Ca3S5Sn in No. 12 was studied in r2SCAN, where its volumetric mass density equals 2.92 g/cm3, its energy relative to the most stable decomposition products equals 69 meV atom⁻¹ and its cohesive energy equals 4.43 eV per atom.